At the rSCAN level, half-Heusler titanium cobalt antimonide (-3% uniaxial strain parallel to [110]) shows an energy relative to the unstrained cell of 10.07 meV/atom and a uniaxial stress, positive in tension of -6.350 GPa.
At the DFT-PBEsol level, galena (lead sulfide) (space group Fm-3m) ((110) in-plane biaxial strain of +1%) shows an energy relative to the unstrained cell of 1.746 meV/atom and a mean in-plane stress, positive in tension of 1.091 GPa.
According to r2SCAN+D3(BJ), trigonal AlSCl (space group P3m1) (+1.5% [1-100] uniaxial strain, lateral dimensions fixed) has an energy relative to the unstrained cell of 1.517 meV/atom and a uniaxial stress, positive in tension of 1.385 GPa.
According to PET-MAD-S 1.6 (machine-learned potential), β-UCdO4 (+0.8% uniaxial strain parallel to [001]) has an energy relative to the unstrained cell of 0.701 meV/atom and a uniaxial stress, positive in tension of 2.021 GPa.
According to DFT-PBEsol, monoclinic Zn2Sn2As3Sb (space group C2) ((001) in-plane biaxial strain of -1.6%) has an energy relative to the unstrained cell of 4.200 meV/atom and a mean in-plane stress, positive in tension of -1.616 GPa.
At the DFT (LDA) level, trigonal Sn3GeS2Se6 (space group P3m1) ((0001) in-plane biaxial strain of +0.8%) shows an energy relative to the unstrained cell of 1.176 meV/atom and a mean in-plane stress, positive in tension of 0.935 GPa.
At the MEAM (force field) level, B2 PdCu (space group Pm-3m) (-1% biaxial strain in the (111) plane) shows an energy relative to the unstrained cell of 2.376 meV/atom and a mean in-plane stress, positive in tension of -3.006 GPa.
According to DFT-r2SCAN, α-sodium carbonate ((0001) in-plane biaxial strain of -1.5%) has an energy relative to the unstrained cell of 2.426 meV/atom and a mean in-plane stress, positive in tension of -2.189 GPa.